GaTeBr [Cmc2₁]; r2SCAN+rVV10; EFG tensor eigenvalue Vzz for Ga 1.39 ×10²¹ V/m²; asymmetry parameter of the electric field gradient at Ga 0.32; size of the Ga NMR quadrupolar coupling CQ 5.75 MHz; position of the highest-frequency peak in the gallium NQR spectrum 2.92 MHz; EFG tensor eigenvalue Vzz for Te -21.9 ×10²¹ V/m²; asymmetry parameter of the electric field gradient at Te 0.18